Computed values

| compound | symmetry | method | unit cell volume (Z = 4) [Å³] | volume per atom [Å³] |
|---|---|---|---|---|
| Pd<sub>7</sub>Zn | #225 | PET-OMAD-S (machine-learned potential) | 459.4 | 14.36 |